DFT-PBEsol gives rock salt HfN a cell volume V of 91.22 Å³ and a number of atoms in the cell of 8. optB86b-vdW predicts that RbRhP (P4/nmm) has a volume of the conventional unit cell (Z = 2) of 168.6 Å³. PET-OMAD-S (machine-learned potential) gives B2 PdCu (Pm3̄m) a cell volume V (Z = 1) of 25.97 Å³. r²SCAN+rVV10 gives C₁₀H₁₀ClN₃O₂S (P1̄) a volume of the unit cell of 552.4 Å³ and a number of atoms in the cell of 54.